{"formula": "Hg2MgS3", "sg": "Imm2", "case": "S_Hg defect", "xc": "r2SCAN+rVV10 with HSE06 band edges", "remark": "further charges may be stable", "ZPL (e⁻ capture at q = +1) [eV]": 0.79, "Franck-Condon shift d_FC for capture of an electron by a center of charge +1 [eV]": 0.54, "average vibrational quantum for electron capture by a centre of charge +1 [meV]": 24, "classical NMP barrier (e⁻ capture, initial charge state +1) [eV]": 0.03}
{"formula": "molybdenum sulfide selenide", "sg": "P-6m2", "case": "Mn_Mo defect, Wyckoff position 1d (1/3, 2/3, 0.5)", "xc": "r2SCAN+rVV10 with HSE06 band edges", "ZPL (e⁻ capture at q = +1) [eV]": 0.59, "Franck-Condon shift d_FC for capture of an electron by a center of charge +1 [eV]": 0.11, "average vibrational quantum for electron capture by a centre of charge +1 [meV]": 26, "luminescence peak if a centre of charge +1 captures an electron radiatively [eV]": 0.49}
{"formula": "Dy2O3", "sg": "Ia-3", "case": "C on Dy's site, site 24d at 0.28 0 0.25", "xc": "DD-RSH-CAM", "ZPL energy for hole capture by the -2 charge state [eV]": 6.31, "lattice reorganization energy λ (h⁺ capture, initial q = -2) [eV]": 1.68, "average phonon energy ⟨ħω⟩ for hole trapping at a defect of charge -2 [meV]": 102, "classical hole capture barrier from the configuration coordinate diagram (initial charge -2) [eV]": 3.19, "emission maximum assuming radiative hole capture by a center of charge -2 [eV]": 4.63, "FWHM at 300 K of the luminescence from hole capture by a centre of charge -2 [eV]": 0.99}
{"formula": "RbPaS3", "sg": "Pm-3m", "case": "interstitial H", "xc": "r2SCAN+rVV10 with HSE06 band edges", "ZPL energy for hole capture by the 0 charge state [eV]": 1.61, "lattice reorganization energy λ (h⁺ capture, initial q = 0) [eV]": 0.31, "average phonon energy ⟨ħω⟩ for hole trapping at a defect of charge 0 [meV]": 58, "S (Huang–Rhys, lower bound) for h⁺ capture at q = 0": 5.3, "classical hole capture barrier from the configuration coordinate diagram (initial charge 0) [eV]": 1.38, "emission maximum assuming radiative hole capture by a center of charge 0 [eV]": 1.30}
{"formula": "Ca2Ge7O16", "sg": "P-4b2", "case": "vanadium-on-germanium substitution, Wyckoff site 4g, x = 0.37, y = 0.87, z = 0", "xc": "HSE06", "ZPL (e⁻ capture at q = +1) [eV]": 3.40, "Franck-Condon shift d_FC for capture of an electron by a center of charge +1 [eV]": 1.03, "average vibrational quantum for electron capture by a centre of charge +1 [meV]": 86, "lower bound on the electron–phonon coupling strength (Huang–Rhys S) for electron capture at defect charge +1": 12.0, "classical NMP barrier (e⁻ capture, initial charge state +1) [eV]": 1.37, "luminescence peak if a centre of charge +1 captures an electron radiatively [eV]": 2.37}
{"formula": "Ba2ZrTiO6", "sg": "Fm-3m", "case": "Eu on Ba's site", "xc": "r2SCAN with HSE06 band edges", "ZPL energy for hole capture by the 0 charge state [eV]": 2.06, "lattice reorganization energy λ (h⁺ capture, initial q = 0) [eV]": 0.48, "emission maximum assuming radiative hole capture by a center of charge 0 [eV]": 1.58}
{"formula": "brownmillerite-type In2O5Sr2", "case": "O_i defect", "xc": "r2SCAN with HSE06 band edges", "remark": "further charges may be stable", "ZPL (e⁻ capture at q = -1) [eV]": 1.30, "Franck-Condon shift d_FC for capture of an electron by a center of charge -1 [eV]": 1.15, "average vibrational quantum for electron capture by a centre of charge -1 [meV]": 44, "lower bound on the electron–phonon coupling strength (Huang–Rhys S) for electron capture at defect charge -1": 26.3, "classical NMP barrier (e⁻ capture, initial charge state -1) [eV]": 0.00}
{"formula": "HgSe3Zn2", "sg": "Cc", "case": "Se_Hg defect", "xc": "r2SCAN+rVV10 with HSE06 band edges", "remark": "further charges may be stable", "ZPL (e⁻ capture at q = +1) [eV]": 1.04, "Franck-Condon shift d_FC for capture of an electron by a center of charge +1 [eV]": 0.51, "average vibrational quantum for electron capture by a centre of charge +1 [meV]": 19, "classical NMP barrier (e⁻ capture, initial charge state +1) [eV]": 0.14, "luminescence peak if a centre of charge +1 captures an electron radiatively [eV]": 0.53, "FWHM at 300 K of the luminescence from electron capture by a centre of charge +1 [eV]": 0.39}
{"formula": "ordered Mg0.5Cd0.5Se", "sg": "R3m", "case": "Li_Cd defect", "xc": "r2SCAN+rVV10 with HSE06 band edges", "remark": "further charges may be stable", "ZPL (e⁻ capture at q = 0) [eV]": 1.83, "Franck-Condon shift d_FC for capture of an electron by a center of charge 0 [eV]": 0.56, "average vibrational quantum for electron capture by a centre of charge 0 [meV]": 29, "lower bound on the electron–phonon coupling strength (Huang–Rhys S) for electron capture at defect charge 0": 19.3, "classical NMP barrier (e⁻ capture, initial charge state 0) [eV]": 0.73, "luminescence peak if a centre of charge 0 captures an electron radiatively [eV]": 1.28}
{"formula": "monoclinic strontium orthosilicate", "case": "N_O defect, 4e (0.29, 0.0, 0.57)", "xc": "HSE06", "ZPL (e⁻ capture at q = 0) [eV]": 3.37, "Franck-Condon shift d_FC for capture of an electron by a center of charge 0 [eV]": 1.39, "average vibrational quantum for electron capture by a centre of charge 0 [meV]": 64, "lower bound on the electron–phonon coupling strength (Huang–Rhys S) for electron capture at defect charge 0": 21.9, "classical NMP barrier (e⁻ capture, initial charge state 0) [eV]": 0.70, "luminescence peak if a centre of charge 0 captures an electron radiatively [eV]": 1.97}
{"formula": "β-strontium cyanamide", "case": "N_i defect", "xc": "r2SCAN with HSE06 band edges", "ZPL (e⁻ capture at q = 0) [eV]": 2.39, "Franck-Condon shift d_FC for capture of an electron by a center of charge 0 [eV]": 1.46, "average vibrational quantum for electron capture by a centre of charge 0 [meV]": 86, "classical NMP barrier (e⁻ capture, initial charge state 0) [eV]": 0.15, "luminescence peak if a centre of charge 0 captures an electron radiatively [eV]": 0.93, "FWHM at 300 K of the luminescence from electron capture by a centre of charge 0 [eV]": 0.86}
{"formula": "inverse spinel zinc orthostannate", "sg": "Imma", "case": "O_i defect", "xc": "r2SCAN with HSE06 band edges", "ZPL (e⁻ capture at q = +1) [eV]": 1.70, "Franck-Condon shift d_FC for capture of an electron by a center of charge +1 [eV]": 0.88, "average vibrational quantum for electron capture by a centre of charge +1 [meV]": 85, "lower bound on the electron–phonon coupling strength (Huang–Rhys S) for electron capture at defect charge +1": 10.4, "classical NMP barrier (e⁻ capture, initial charge state +1) [eV]": 0.19, "luminescence peak if a centre of charge +1 captures an electron radiatively [eV]": 0.82}
{"formula": "alpha-zinc pyrovanadate", "sg": "C2/c", "case": "Al_Zn defect", "xc": "r2SCAN with HSE06 band edges", "remark": "further charges may be stable", "ZPL energy for hole capture by the 0 charge state [eV]": 3.21, "lattice reorganization energy λ (h⁺ capture, initial q = 0) [eV]": 0.70, "average phonon energy ⟨ħω⟩ for hole trapping at a defect of charge 0 [meV]": 89, "S (Huang–Rhys, lower bound) for h⁺ capture at q = 0": 7.9, "classical hole capture barrier from the configuration coordinate diagram (initial charge 0) [eV]": 2.23, "emission maximum assuming radiative hole capture by a center of charge 0 [eV]": 2.51}
{"formula": "O3Sr2Zn", "sg": "Pnma", "case": "Li_Zn defect", "xc": "r2SCAN with HSE06 band edges", "ZPL (e⁻ capture at q = 0) [eV]": 3.30, "Franck-Condon shift d_FC for capture of an electron by a center of charge 0 [eV]": 0.97, "average vibrational quantum for electron capture by a centre of charge 0 [meV]": 46, "lower bound on the electron–phonon coupling strength (Huang–Rhys S) for electron capture at defect charge 0": 21.0, "classical NMP barrier (e⁻ capture, initial charge state 0) [eV]": 1.40, "luminescence peak if a centre of charge 0 captures an electron radiatively [eV]": 2.33}
{"formula": "AsCdCsSe3", "sg": "P2_1/c", "case": "V_Cd defect", "xc": "r2SCAN+rVV10 with HSE06 band edges", "ZPL energy for hole capture by the -1 charge state [eV]": 1.66, "lattice reorganization energy λ (h⁺ capture, initial q = -1) [eV]": 1.17, "average phonon energy ⟨ħω⟩ for hole trapping at a defect of charge -1 [meV]": 7, "S (Huang–Rhys, lower bound) for h⁺ capture at q = -1": 175.9, "classical hole capture barrier from the configuration coordinate diagram (initial charge -1) [eV]": 0.05}
{"formula": "tetragonal SrSnO3", "sg": "I4/mcm", "case": "interstitial Sn", "xc": "r2SCAN with HSE06 band edges", "remark": "further charges may be stable", "ZPL energy for hole capture by the +2 charge state [eV]": 1.80, "lattice reorganization energy λ (h⁺ capture, initial q = +2) [eV]": 1.03, "average phonon energy ⟨ħω⟩ for hole trapping at a defect of charge +2 [meV]": 49, "S (Huang–Rhys, lower bound) for h⁺ capture at q = +2": 21.2, "classical hole capture barrier from the configuration coordinate diagram (initial charge +2) [eV]": 0.15, "emission maximum assuming radiative hole capture by a center of charge +2 [eV]": 0.77}
{"formula": "Pd3Rb2Se4", "sg": "Fddd", "case": "H_i defect", "xc": "r2SCAN+rVV10 with HSE06 band edges", "ZPL energy for hole capture by the 0 charge state [eV]": 0.90, "lattice reorganization energy λ (h⁺ capture, initial q = 0) [eV]": 0.06, "emission maximum assuming radiative hole capture by a center of charge 0 [eV]": 0.84, "FWHM at 300 K of the luminescence from hole capture by a centre of charge 0 [eV]": 0.13}
{"formula": "In2O7Ti2", "sg": "C2/m", "case": "O_i defect", "xc": "r2SCAN with HSE06 band edges", "remark": "further charges may be stable", "ZPL energy for hole capture by the -2 charge state [eV]": 2.64, "lattice reorganization energy λ (h⁺ capture, initial q = -2) [eV]": 1.39, "average phonon energy ⟨ħω⟩ for hole trapping at a defect of charge -2 [meV]": 34, "S (Huang–Rhys, lower bound) for h⁺ capture at q = -2": 40.5, "classical hole capture barrier from the configuration coordinate diagram (initial charge -2) [eV]": 0.28, "emission maximum assuming radiative hole capture by a center of charge -2 [eV]": 1.25}
{"formula": "Li4TaNb3O12", "sg": "R3", "case": "F on O's site, site 9b at 0.01 0.38 0.47", "xc": "r2SCAN with HSE06 band edges", "remark": "further charges may be stable", "ZPL energy for hole capture by the 0 charge state [eV]": 4.27, "lattice reorganization energy λ (h⁺ capture, initial q = 0) [eV]": 0.89, "average phonon energy ⟨ħω⟩ for hole trapping at a defect of charge 0 [meV]": 85, "S (Huang–Rhys, lower bound) for h⁺ capture at q = 0": 10.4, "classical hole capture barrier from the configuration coordinate diagram (initial charge 0) [eV]": 3.22, "emission maximum assuming radiative hole capture by a center of charge 0 [eV]": 3.38}
{"formula": "ordered ZnSe0.875S0.125", "sg": "F-43m", "case": "V_Zn defect, 16e (0.62, 0.62, 0.62)", "xc": "r2SCAN with HSE06 band edges", "ZPL (e⁻ capture at q = -1) [eV]": 1.47, "Franck-Condon shift d_FC for capture of an electron by a center of charge -1 [eV]": 0.39, "average vibrational quantum for electron capture by a centre of charge -1 [meV]": 19, "lower bound on the electron–phonon coupling strength (Huang–Rhys S) for electron capture at defect charge -1": 20.6, "classical NMP barrier (e⁻ capture, initial charge state -1) [eV]": 0.74, "luminescence peak if a centre of charge -1 captures an electron radiatively [eV]": 1.08}
{"formula": "B3Ca5FO9", "sg": "Cm", "case": "V_B defect, site at 0.35 0 0.68, multiplicity 2, Wyckoff letter a", "xc": "r2SCAN with HSE06 band edges", "ZPL energy for hole capture by the -2 charge state [eV]": 3.82, "lattice reorganization energy λ (h⁺ capture, initial q = -2) [eV]": 2.82, "average phonon energy ⟨ħω⟩ for hole trapping at a defect of charge -2 [meV]": 34, "S (Huang–Rhys, lower bound) for h⁺ capture at q = -2": 82.2, "classical hole capture barrier from the configuration coordinate diagram (initial charge -2) [eV]": 0.09}
{"formula": "α-alumina", "sg": "R-3c", "case": "C_O defect", "xc": "r2SCAN with HSE06 band edges", "remark": "further charges may be stable", "ZPL (e⁻ capture at q = 0) [eV]": 4.50, "Franck-Condon shift d_FC for capture of an electron by a center of charge 0 [eV]": 1.35, "average vibrational quantum for electron capture by a centre of charge 0 [meV]": 78, "lower bound on the electron–phonon coupling strength (Huang–Rhys S) for electron capture at defect charge 0": 17.2, "luminescence peak if a centre of charge 0 captures an electron radiatively [eV]": 3.15}
{"formula": "pentafluorophenylsilver", "sg": "Cmcm", "case": "S_F defect, Wyckoff site 8g, x = 0.24, y = 0.4, z = 0.25", "xc": "r2SCAN+rVV10 with HSE06 band edges", "ZPL (e⁻ capture at q = 0) [eV]": 2.26, "Franck-Condon shift d_FC for capture of an electron by a center of charge 0 [eV]": 0.42, "luminescence peak if a centre of charge 0 captures an electron radiatively [eV]": 1.83, "FWHM at 300 K of the luminescence from electron capture by a centre of charge 0 [eV]": 0.40}
{"formula": "Bi2ClErO4", "sg": "P4/mmm", "case": "Bi_Er defect", "xc": "r2SCAN with HSE06 band edges", "remark": "further charges may be stable", "ZPL (e⁻ capture at q = +1) [eV]": 1.64, "average vibrational quantum for electron capture by a centre of charge +1 [meV]": 66}
{"formula": "La6MoO12", "sg": "R-3", "case": "Zr_La defect", "xc": "r2SCAN with HSE06 band edges", "remark": "further charges may be stable", "ZPL energy for hole capture by the 0 charge state [eV]": 2.70, "lattice reorganization energy λ (h⁺ capture, initial q = 0) [eV]": 0.92, "average phonon energy ⟨ħω⟩ for hole trapping at a defect of charge 0 [meV]": 65, "S (Huang–Rhys, lower bound) for h⁺ capture at q = 0": 14.1, "classical hole capture barrier from the configuration coordinate diagram (initial charge 0) [eV]": 0.87, "emission maximum assuming radiative hole capture by a center of charge 0 [eV]": 1.78}
{"formula": "YInO3", "sg": "P63cm", "case": "O vacancy, site 6c at 0.31 0 0.1", "xc": "DD-RSH-CAM", "remark": "further charges may be stable", "ZPL energy for hole capture by the +1 charge state [eV]": 3.71, "lattice reorganization energy λ (h⁺ capture, initial q = +1) [eV]": 1.15, "average phonon energy ⟨ħω⟩ for hole trapping at a defect of charge +1 [meV]": 51, "S (Huang–Rhys, lower bound) for h⁺ capture at q = +1": 22.6, "classical hole capture barrier from the configuration coordinate diagram (initial charge +1) [eV]": 1.43, "emission maximum assuming radiative hole capture by a center of charge +1 [eV]": 2.56}
{"formula": "N2Sr2Zn", "sg": "I4/mmm", "case": "Zn_N defect", "xc": "r2SCAN with HSE06 band edges", "ZPL energy for hole capture by the 0 charge state [eV]": 1.29, "lattice reorganization energy λ (h⁺ capture, initial q = 0) [eV]": 0.36, "average phonon energy ⟨ħω⟩ for hole trapping at a defect of charge 0 [meV]": 47, "emission maximum assuming radiative hole capture by a center of charge 0 [eV]": 0.94}
{"formula": "ordered Hf0.25Zr0.75O2", "sg": "P1", "case": "V_O defect, site at 0.34 0.36 0.4, multiplicity 1, Wyckoff letter a", "xc": "HSE06", "remark": "further charges may be stable", "ZPL energy for hole capture by the +1 charge state [eV]": 3.65, "lattice reorganization energy λ (h⁺ capture, initial q = +1) [eV]": 1.11, "average phonon energy ⟨ħω⟩ for hole trapping at a defect of charge +1 [meV]": 54, "S (Huang–Rhys, lower bound) for h⁺ capture at q = +1": 20.4, "classical hole capture barrier from the configuration coordinate diagram (initial charge +1) [eV]": 1.45, "emission maximum assuming radiative hole capture by a center of charge +1 [eV]": 2.54}
{"formula": "Al2SbAs", "sg": "P-4m2", "case": "As vacancy", "xc": "r2SCAN+rVV10 with HSE06 band edges", "remark": "further charges may be stable", "ZPL energy for hole capture by the 0 charge state [eV]": 0.70, "lattice reorganization energy λ (h⁺ capture, initial q = 0) [eV]": 0.58, "average phonon energy ⟨ħω⟩ for hole trapping at a defect of charge 0 [meV]": 14, "S (Huang–Rhys, lower bound) for h⁺ capture at q = 0": 41.4, "classical hole capture barrier from the configuration coordinate diagram (initial charge 0) [eV]": 0.01}
{"formula": "Er2Ge2O7", "sg": "P41212", "case": "O vacancy, site 8b at 0.03 0.08 0.87", "xc": "r2SCAN with HSE06 band edges", "remark": "further charges may be stable", "ZPL energy for hole capture by the +1 charge state [eV]": 3.02, "lattice reorganization energy λ (h⁺ capture, initial q = +1) [eV]": 2.39, "average phonon energy ⟨ħω⟩ for hole trapping at a defect of charge +1 [meV]": 30, "S (Huang–Rhys, lower bound) for h⁺ capture at q = +1": 79.8, "classical hole capture barrier from the configuration coordinate diagram (initial charge +1) [eV]": 0.04}
{"formula": "Ba2O6SnTi", "sg": "Fm-3m", "case": "La_Ba defect", "xc": "r2SCAN with HSE06 band edges", "remark": "further charges may be stable", "ZPL energy for hole capture by the 0 charge state [eV]": 3.74, "lattice reorganization energy λ (h⁺ capture, initial q = 0) [eV]": 0.82, "average phonon energy ⟨ħω⟩ for hole trapping at a defect of charge 0 [meV]": 79, "S (Huang–Rhys, lower bound) for h⁺ capture at q = 0": 10.3, "classical hole capture barrier from the configuration coordinate diagram (initial charge 0) [eV]": 2.60, "emission maximum assuming radiative hole capture by a center of charge 0 [eV]": 2.92}
{"formula": "m-zirconia", "case": "F_O defect, 4e (0.43, 0.17, 0.66)", "xc": "r2SCAN with HSE06 band edges", "remark": "further charges may be stable", "ZPL energy for hole capture by the 0 charge state [eV]": 4.80, "lattice reorganization energy λ (h⁺ capture, initial q = 0) [eV]": 0.70, "average phonon energy ⟨ħω⟩ for hole trapping at a defect of charge 0 [meV]": 69, "S (Huang–Rhys, lower bound) for h⁺ capture at q = 0": 10.1, "classical hole capture barrier from the configuration coordinate diagram (initial charge 0) [eV]": 5.98, "emission maximum assuming radiative hole capture by a center of charge 0 [eV]": 4.10}